DFT results

Sc$_4$Pd$_2$PtAu (R$\bar{3}$m, no. 166) was studied in r²SCAN, where its formation energy relative to the convex hull equals 3 meV/atom, its cohesive energy per atom equals 5.18 eV atom⁻¹, its D(E$_F$) equals 0.55 per eV per atom, its bare Sommerfeld coefficient equals 10.32 mJ/(mol K²), its ρ equals 8.95 g/cm^3 and its spin-orbit-corrected formation energy per atom equals -1.009 eV atom⁻¹. BaRh$_2$Ge$_2$ (I4/mmm, no. 139) was studied in r²SCAN, where its S$_{vib}$(50 K) equals 22.0 J/(mol K), its S$_{vib}$(100 K) equals 64.5 J/(mol K), its S$_{vib}$(200 K) equals 132.5 J/(mol K), its S$_{vib}$(298 K) equals 178.5 J/(mol K), its S$_{vib}$(600 K) equals 263.0 J/(mol K) and its S$_{vib}$(1000 K) equals 326.0 J/(mol K). Within r²SCAN, MoNi$_3$Zn$_2$ (P4/mmm, no. 123) is found to have a formation energy relative to the convex hull of 17 meV/atom, a cohesive energy per atom of 3.92 eV atom⁻¹, a D(E$_F$) of 0.54 per eV per atom, a bare Sommerfeld coefficient of 7.68 mJ/(mol K²) and a ρ of 9.29 g/cm^3. Within r2SCAN+rVV10, KCeFeSe3 (Cmcm) is found to have a formation energy relative to the convex hull of 55 meV/atom, a cohesive energy per atom of 4.48 eV atom⁻¹, a D(E$_F$) of 0.20 per eV per atom, a bare Sommerfeld coefficient of 2.82 mJ/(mol K²) and a ρ of 4.67 g/cm^3. Li$_3$Ta$_{12}$O$_{31}$ (Pm, no. 6) was studied in r²SCAN, where its formation energy relative to the convex hull equals 60 meV/atom, its cohesive energy per atom equals 7.07 eV atom⁻¹, its D(E$_F$) equals 0.009 per eV per atom, its bare Sommerfeld coefficient equals 0.9 mJ/(mol K²), its ρ equals 7.58 g/cm^3 and its spin-orbit-corrected formation energy per atom equals -2.975 eV atom⁻¹. Within r²SCAN, SrZrGe$_2$O$_7$ (C2, no. 5) is found to have an isochoric heat capacity C$_V$ at T = 50 K of 35 J/(mol K), an isochoric heat capacity C$_V$ at T = 100 K of 91 J/(mol K), an isochoric heat capacity C$_V$ at T = 200 K of 165 J/(mol K), an isochoric heat capacity C$_V$ at T = 298 K of 205 J/(mol K), an isochoric heat capacity C$_V$ at T = 600 K of 251 J/(mol K) and an isochoric heat capacity C$_V$ at T = 1000 K of 265 J/(mol K). Within r2SCAN+rVV10, Y4GaTe3 (Cmmm) is found to have a formation energy relative to the convex hull of 11 meV/atom, a cohesive energy per atom of 4.91 eV atom⁻¹, a D(E$_F$) of 0.32 per eV per atom, a bare Sommerfeld coefficient of 6.08 mJ/(mol K²), a ρ of 5.90 g/cm^3 and a spin-orbit-corrected formation energy per atom of -1.410 eV atom⁻¹. Within PBEsol+DMFT, FeCo2B4 (Immm) is found to have a Sommerfeld coefficient γ of 20.783 mJ/(mol K²). CrMnFe$_2$ (P4mm, no. 99) was studied in r²SCAN, where its formation energy relative to the convex hull equals 76 meV/atom, its cohesive energy per atom equals 3.94 eV atom⁻¹, its D(E$_F$) equals 0.61 per eV per atom, its bare Sommerfeld coefficient equals 5.76 mJ/(mol K²) and its ρ equals 7.29 g/cm^3. amorphous Nb78Ga15Si7 oxide was studied in r2SCAN+rVV10 (remark: a learned potential made the glass), where its phonon entropy at 300 K equals 2.32 k_B per atom and its energy of zero-point motion equals 73.7 meV/atom. Within r²SCAN, PtAg$_4$Au (P4/mmm, no. 123) is found to have a formation energy relative to the convex hull of 34 meV/atom, a cohesive energy per atom of 3.46 eV atom⁻¹, a D(E$_F$) of 0.32 per eV per atom, a bare Sommerfeld coefficient of 4.50 mJ/(mol K²), a ρ of 13.51 g/cm^3 and a spin-orbit-corrected formation energy per atom of -0.025 eV atom⁻¹. Within r2SCAN+rVV10, Bi$_2$Nb$_3$Se$_6$ (P6$_3$/mcm, no. 193) is found to have a formation energy relative to the convex hull of 10 meV/atom, a cohesive energy per atom of 4.60 eV atom⁻¹, a D(E$_F$) of 0.38 per eV per atom, a bare Sommerfeld coefficient of 9.9 mJ/(mol K²), a ρ of 6.99 g/cm^3 and a spin-orbit-corrected formation energy per atom of -0.828 eV atom⁻¹. TlSc2F7 (Cmmm) was studied in r²SCAN, where its S$_{vib}$(50 K) equals 37 J/(mol K), its S$_{vib}$(100 K) equals 95 J/(mol K), its S$_{vib}$(200 K) equals 198 J/(mol K), its S$_{vib}$(298 K) equals 277 J/(mol K), its S$_{vib}$(600 K) equals 437 J/(mol K) and its S$_{vib}$(1000 K) equals 561 J/(mol K). Within r²SCAN, Sr$_6$Ga$_2$RuO$_{12}$ (C2/m, no. 12) is found to have a S$_{vib}$(50 K) of 34 J/(mol K), a S$_{vib}$(100 K) of 134 J/(mol K), a S$_{vib}$(200 K) of 338 J/(mol K), a S$_{vib}$(298 K) of 500 J/(mol K), a S$_{vib}$(600 K) of 830 J/(mol K) and a S$_{vib}$(1000 K) of 1088 J/(mol K). HfZrMoZn (P4mm, no. 99) was studied in PBEsol+DMFT, where its Sommerfeld coefficient γ equals 8.288 mJ/(mol K²). HfAuGa (F$\bar{4}$3m, no. 216) was studied in PET-OMAD-S (machine-learned potential), where its frequency of the lowest Γ-point optical mode (negative values denote imaginary frequencies) equals 159.3 cm-1, its α$_V$/3 (300 K) equals 6.705 ppm/°C, its Grüneisen γ(300 K) equals 1.342, its C$_p$ at 300 K equals 72.54 J/(mol K) and its absolute entropy at 298.15 K equals 113.19 J/(mol K).